Simulation summary

formula; space group; system; theory; out-of-plane strain ε_⊥ for the (0001) orientation [%]
ZnSiN₂; R3̄m, rhombohedral; biaxially strained by -0.8% in the (0001) plane; DFT (PBEsol); 0.315